[r2SCAN+D3(BJ)-ATM] Cd1 O2 S1 Se1 Zn3 [P1, #1] (remark: doubtful: it includes the strain energy of another functional's geometry): energy of mixing from Zn3CdO2S2 and Zn3CdO2Se2 in the C2 structure = 4.032 meV/atom